Calculated properties

AuInSn2 [P-6m2] by LDA => unit-cell volume 199.6 Å³, number of atoms in the cell 8